Crystal & Space group & Functional & Volume of the conventional unit cell (8 atoms) [Å³] \\
\hline
Hf4GaGeC2 & P-6m2 & DFT (r2SCAN) & 128.1 \\